CrB₃Se₆ (space group P6₃/m, No. 176) | r2SCAN | unit cell volume: 469.6 Å³ | number of atoms in the cell: 20
hexagonal Pd₂Ge (space group P-62m, No. 189) | PBEsol | unit cell volume: 132.6 Å³ | number of formula units Z: 3
Sr₄BrCl₇ (space group P-43m, No. 215) | PET-OMAD-S (machine-learned potential) | unit cell volume (12 atoms): 337.1 Å³
Ti₄Ru₈SnGe₃ (space group Pm-3m, No. 221) | PET-OMat-S (machine-learned potential) | unit cell volume: 230.9 Å³ | number of atoms in the cell: 16
Li₃LaAs₂ (space group P-3m1, No. 164) | r2SCAN | unit cell volume (Z = 1): 115.1 Å³ | volume per atom: 19.19 Å³
SrHfP₆ (space group Cm, No. 8) | PET-MAD-S 1.6 (machine-learned potential) | unit cell volume: 311.0 Å³ | number of atoms in the cell: 16 | volume per atom: 19.44 Å³
NaAuF₄ (space group I4/mcm, No. 140) | HSE06 | unit cell volume: 344.6 Å³ | number of formula units Z: 4
ZrCuGe₂ (space group P4/nmm, No. 129) | HSE06 | unit cell volume: 131.8 Å³ | number of atoms in the cell: 8
RuO4 (space group C2/c) | r²SCAN+D3(BJ)-ATM+SOC | unit cell volume (20 atoms): 298.7 Å³
B2 RuGa (space group Pm-3m) | PBEsol | unit cell volume: 26.75 Å³ | number of formula units Z: 1
CrNiB₈ (space group C2/m, No. 12) | PET-OMat-S (machine-learned potential) | unit cell volume (20 atoms): 150.9 Å³
LaYV₂O₈ (space group I-4, No. 82) | LDA | unit cell volume (Z = 2): 290.2 Å³
Sn₃GeO₈ (space group Immm, No. 71) | r2SCAN | unit cell volume: 273.8 Å³ | number of formula units Z: 2
Li₂CdTi₆C₃ (space group Cm, No. 8) | PET-OMat-S (machine-learned potential) | unit cell volume (24 atoms): 359.9 Å³ | volume per atom: 15.00 Å³
Be₂HgZnTe₄ (space group Cm, No. 8) | PBEsol | unit cell volume: 422.2 Å³ | number of formula units Z: 2
Cs₂KHTe₂O₈ (space group C2/m, No. 12) | r2SCAN | unit cell volume (Z = 2): 561.0 Å³
NbAs (space group I4₁md, No. 109) | PET-OMAD-S (machine-learned potential) | unit cell volume (Z = 4): 137.6 Å³
Be (space group P6₃/mmc, No. 194) | r²SCAN-L | unit cell volume (2 atoms): 15.66 Å³
HfZrNiSi₃ (space group Amm2, No. 38) | vdW-DF3-opt2 | unit cell volume: 193.9 Å³ | number of formula units Z: 2
LiAlTe₂ (space group P3m1, No. 156) | PBEsol | unit cell volume: 104.1 Å³ | number of atoms in the cell: 4
MgLuYAl (space group F-43m, No. 216) | N12-SX | unit cell volume: 382.7 Å³ | number of atoms in the cell: 16
SiSn (space group R3m) | r2SCAN | unit cell volume (hexagonal axes, 30 atoms): 816.5 Å³
TlMnPO₄ (space group P6₃, No. 173) | r²SCAN+U | unit cell volume: 229.9 Å³ | number of atoms in the cell: 14
NbPt₇ (space group P-1, No. 2) | r2SCAN | unit cell volume (8 atoms): 123.8 Å³